Formula, Method, Remark, Harmonic heat capacity (100 K) [J/(g K)], Harmonic heat capacity (150 K) [J/(g K)], Harmonic heat capacity (200 K) [J/(g K)], Harmonic heat capacity (250 K) [J/(g K)], Harmonic heat capacity (300 K) [J/(g K)], Harmonic heat capacity (400 K) [J/(g K)]
N27Si73 glass (2.443 g/cc), r2SCAN+rVV10, a learned potential made the glass, 0.245, 0.412, 0.544, 0.645, 0.721, 0.823